## tetragonal ordered Sr₀.₂₅Ca₀.₇₅Au (P4/mmm), neutral native Ca interstitial, vs. pure elements, 32 atoms/cell
LDA results
remark: doubtful: it includes the strain energy of another functional's geometry
defect formation energy: 1.4 eV

## tetragonal BaAg₂Al₂ (P4/nmm), neutral Ag monovacancy (4-fold site), vs. pure elements, 30 atoms/cell
vdW-DF-C09 results
remark: doubtful: it includes the strain energy of another functional's geometry
defect formation energy: 0.7 eV

## trigonal Y₃IrPtAgIn₃ (P3), neutral native In interstitial, vs. pure elements, 27 atoms/cell
r2SCAN results
defect formation energy: 2.2 eV

## hexagonal GdMgAg (P-62m), neutral Mg monovacancy, Mg-rich limit
r2SCAN results
remark: ends as Ag on Mg's site beside a vacancy of Ag
defect formation energy: 1.3 eV